V4SiSb2 in No. 140
functional: DFT (r2SCAN)
density of states at the Fermi level: 0.63 per eV per atom